DFT results

Crystal & Symmetry & Theory & Result \\
\hline
K3Sc4Te8 & R-3m & r2SCAN+rVV10 & conventional cell volume (hexagonal axes) 1432 Å³; number of atoms in the cell 45; volume per atom 31.82 Å³ \\
TlPF6 & Pa-3 & r2SCAN meta-GGA & unit cell volume 475.5 Å³; number of formula units Z 4 \\
LiLuSe$_{2}$ & #166 & SOGGA & cell volume V (hexagonal axes, 12 atoms) 252.8 Å³; volume per atom 21.06 Å³ \\
BiGdPt & #216 & GGA-PBE & volume of the conventional unit cell 313.3 Å³; number of atoms in the cell 12 \\
InIr$_{7}$ & #225 & r2SCAN meta-GGA & cell volume V 474.4 Å³; number of atoms in the cell 32; volume per atom 14.83 Å³ \\
Hf4NbGa3 & I4/mmm & GGA-PBEsol & cell volume 288.6 Å³; number of formula units Z 2 \\
CsSc(CO3)2 & R-3m & r2SCAN meta-GGA & conventional cell volume (hexagonal axes, Z = 3) 437.1 Å³ \\
In4TeSSe2 & Cm & PET-OMat-S+D3(BJ) (machine-learned potential) & unit cell volume 481.5 Å³; number of atoms in the cell 16 \\
AlInO$_{3}$ & #194 & DFT-LDA & unit cell volume (Z = 2) 106.1 Å³ \\
In2Al2AsSb3 & Pmm2 & HSE06 hybrid DFT & unit cell volume (8 atoms) 242.6 Å³ \\
ordered SrNiRuSi$_{1.5}$Ge$_{0.5}$ & #5 & HSE06 hybrid DFT & cell volume V (20 atoms) 350.8 Å³ \\
FePt$_{2}$Rh & #119 & GGA-PBEsol & unit cell volume (8 atoms) 111.1 Å³ \\
chalcopyrite AgTlSe2 & I-42d & PET-OMAD-S (machine-learned potential) & unit cell volume 454.1 Å³; number of formula units Z 4 \\
Mg$_{2}$O$_{6}$ScW & #146 & HSE06 hybrid DFT & cell volume (hexagonal axes, Z = 3) 325.3 Å³ \\
AuBaFTe & #129 & SevenNet-l3i5 (machine-learned potential) & conventional cell volume 203.7 Å³; number of atoms in the cell 8 \\
C$_{3}$GeSn$_{4}$ & #215 & DFT-LDA & unit cell volume 142.8 Å³; number of formula units Z 1 \\
FeNi$_{2}$O$_{6}$Sb & #146 & r2SCAN+U & volume of the conventional unit cell (hexagonal axes, Z = 3) 314.4 Å³; volume per atom 10.48 Å³ \\
Al$_{2}$C$_{2}$Ca & #164 & GGA-PBE & volume of the unit cell (5 atoms) 65.65 Å³ \\
Ag$_{3}$AuZn & #8 & r2SCAN meta-GGA & cell volume 501.2 Å³; number of formula units Z 6 \\
ordered Ge$_{0.5}$Si$_{2.5}$N$_{4}$ & #82 & GGA-PBEsol & cell volume 276.8 Å³; number of atoms in the cell 28 \\
CsCl-type RhZn & - & DFT-LDA & unit cell volume (Z = 1) 25.66 Å³ \\
GaInAsSb & P3m1 & PET-OMAD-S (machine-learned potential) & volume of the unit cell 113.5 Å³; number of formula units Z 1; volume per atom 28.38 Å³ \\
ordered Ta$_{0.5}$Nb$_{0.5}$PtPd$_{4}$ & #12 & r2SCAN meta-GGA & volume of the unit cell 366.5 Å³; number of atoms in the cell 24 \\
rock-salt CsH & - & r2SCAN meta-GGA & unit cell volume 259.5 Å³; number of formula units Z 4; volume per atom 32.44 Å³ \\